compound & symmetry & system & theory & remark & result \\
\hline
ThSi & Pnma & - & r2SCAN & - & resistivity at 300 K (a) 79 μΩ cm; resistivity at 300 K (b) 64 μΩ cm; resistivity at 300 K (c) 49 μΩ cm \\
w-BN & - & (101̄0) surface plane & r2SCAN & - & surface ionization energy 6.64 eV \\
Cs3Fe2Cl9 & P-3m1 & - & r2SCAN+U+rVV10 & - & nearest neighbours (Fe–Cl) 2.29 Å; nearest neighbours (Cs–Cl) 3.52 Å \\
LaSc₂Ge₄ & Immm, no. 71 & - & r2SCAN & - & shear modulus 39.9 GPa; Young's modulus 102 GPa; Poisson ratio 0.28; density 5.71 g/cm³; hydrostatic bulk modulus 77.5 GPa; universal anisotropy index 0.63 \\
BaSr₂GeO & P4/mmm, no. 123 & - & r2SCAN+rVV10 & - & interband ε2 (3 eV) 11; interband ε2 (5 eV) 3.8 \\
SnWO₄ & P2₁/c, no. 14 & 300 K & r2SCAN & - & frequency below which heat is carried in 100 nm grains (50%) 42 cm-1; frequency below which heat is carried in 100 nm grains (90%) 323 cm-1 \\
GdRh3 & P63/mmc & - & r2SCAN & - & mean Bader basin volume (Gd) 16.5 Å³; mean Bader basin volume (Rh) 17.5 Å³ \\
ordered K₁.₅Rb₀.₅GeAs₂ & Cm, no. 8 & uniaxially strained by +1% along [100] & r2SCAN & doubtful & static dielectric constant 10.7 \\
ZnInSbTe & P3m1, no. 156 & start: HSE06 & G0W0 from HSE06 with spin-orbit coupling & - & margin of the class by G0W0 0.33 eV; inversion energy by G0W0 (negative if inverted) -0.33 eV; lasting inversion energy by G0W0 -0.33 eV \\
ordered Cs₀.₅KRb₀.₅AuP & Pm, no. 6 & - & AK13 & - & theoretical band gap 1.93 eV \\
Rb₂CaCu₃F₁₂ & C2/m, no. 12 & - & r2SCAN & - & nearest neighbours (Cu–F) 1.86 Å; nearest neighbours (Ca–F) 2.27 Å; nearest neighbours (Rb–F) 2.82 Å \\
Ta₂W₃Ti₂ & R3̄m, no. 166 & - & PET-MAD-S 1.6 (machine-learned potential) & - & shear modulus (Hill average) 42.21 GPa; Young's modulus (Hill average) 117.2 GPa; elastic constant C11 244.1 GPa; elastic constant C12 144.2 GPa; elastic constant C13 134.7 GPa; elastic constant C33 258.7 GPa \\
Hf10RuSb5 & I422 & - & r2SCAN & - & states at Fermi level with spin-orbit coupling 0.50 per eV per atom \\
W(110) on MgTiO3(0001) (ilmenite structure) & - & - & r2SCAN+rVV10 & this method failed a lab check: a work of adhesion's change between two substrates & work of separation 1.53 J/m²; work of adhesion (at most twice the metal's surface energy) 1.53 J/m²; contact angle 128 degrees \\
V₄W₃ & I4/mmm, no. 139 & - & PBEsol & - & bulk modulus 246 GPa \\
V₃PdN & Cmcm, no. 63 & - & r2SCAN & - & states at the Fermi level per eV per atom of its element (V 3d) 0.88; states at the Fermi level per eV per atom of its element (Pd 4d) 0.33; states at the Fermi level per eV per atom of its element (N 2p) 0.040 \\